FrLiMgTe2 (I-4m2)
functional: HSE
calculated minimum direct band gap: 3.16 eV
calculated E<sub>g</sub> (with SOC): 2.85 eV
calculated min. direct gap (incl. SOC): 2.85 eV

In<sub>0.5625</sub>Al<sub>0.4375</sub>As<sub>0.9375</sub>P<sub>0.0625</sub>/indium phosphide heterojunction, strained to InP (110)
functional: HSE06 + spin-orbit coupling
CBO (second layer − the first layer): -0.161 eV
VBO (first layer − the second layer): 0.207 eV
calculated band gap E<sub>g</sub> of the first layer: 1.338 eV
calculated band gap E<sub>g</sub> of the second layer: 1.384 eV

AgScV2O7 (C2), electrons
functional: r2SCAN + spin-orbit coupling
thermopower at 600 K for a doping level of 1e+18 cm⁻³: -785 uV/K
thermopower at 600 K for a doping level of 1e+19 cm⁻³: -587 uV/K
thermopower at 600 K for a doping level of 1e+20 cm⁻³: -389 uV/K
thermopower at 600 K for a doping level of 1e+21 cm⁻³: -198 uV/K

BaSrSi<sub>4</sub>O<sub>4</sub>N<sub>4</sub> (P1, #1)
functional: r²SCAN
frequency of the most intense Raman mode: 397 cm-1
Raman peak area percent (strongest line): 18
Raman efficiency of the strongest peak: 26 ×10⁻⁹ per cm per sr
Raman efficiency summed over all modes: 140 ×10⁻⁹ per cm per sr
average electronic dielectric constant: 3.38

C<sub>13</sub>H<sub>14</sub>Br<sub>2</sub>Ti (C2/c, #15)
functional: r2SCAN+rVV10
hole effective mass along c: 2.4 mₑ
hole effective mass along b: 3.7 mₑ
effective mass of holes normal to the (100) plane: 48 mₑ

I-42m NiSi3P4(102) on P-31m BaSb2O6(10-11)
functional: r2SCAN+rVV10 with HSE06 band edges
VBO (film − the substrate): 3.17 eV
CBO (film − the substrate): -0.79 eV

Ta-Nb-Au-Ga compound TaNb<sub>2</sub>Au<sub>6</sub>Ga<sub>3</sub> (Cmmm, #65)
functional: vdW-DF-C09
remark: doubtful: it includes the strain energy of another functional's geometry
ΔE<sub>mix</sub> vs. P4/mmm NbAu<sub>2</sub>Ga and P4/mmm TaAu<sub>2</sub>Ga: -1.050 meV/atom

strontium calcium zirconium oxide (SrCaZr<sub>3</sub>O<sub>8</sub>) (Cm, #8)
functional: MACE-MPA-0 (machine-learned potential)
ΔE<sub>f</sub>: -3.40 eV per atom

Ti3Nb2Pd (P4/mmm)
functional: r²SCAN
avg. Bader vol. (Ti): 11.9 Å3
avg. Bader vol. (Nb): 21.6 Å3
avg. Bader vol. (Pd): 22.0 Å3

silver scandium hafnium sulfide (AgScHfS<sub>4</sub>) (Imma, #74), free carriers (electrons)
functional: r2SCAN + spin-orbit coupling
remark: The undoped crystal's own electrons and holes change the coefficient by 10 μV/K or more up to 10¹⁸ per cm³ at 900 K, and the second set's often at heavier doping and lower temperature too. Those values hang on the gap, and on giving electrons and holes the same relaxation time. r2SCAN usually makes a gap too narrow. HSE06 gives these bands a gap of 1.55 eV
thermopower at room temperature for a doping level of 1e+18 cm⁻³: -389 uV/K
thermopower at room temperature for a doping level of 1e+19 cm⁻³: -206 uV/K
thermopower at room temperature for a doping level of 1e+20 cm⁻³: -97 uV/K
thermopower at room temperature for a doping level of 1e+21 cm⁻³: -46 uV/K

Ba3HfTi2P6 (C2/m)
functional: TM
ΔE<sub>f</sub>: -1.03 eV per atom

Cr<sub>2</sub>S<sub>2</sub>ICl (Pmm2, #25)
functional: r2SCAN+rVV10
energy above the convex hull: 16 meV/atom
crystal binding energy relative to isolated atoms: 3.81 eV per atom
crystallographic density D<sub>x</sub>: 4.02 g/cc
formation energy with SOC: -1.066 eV per atom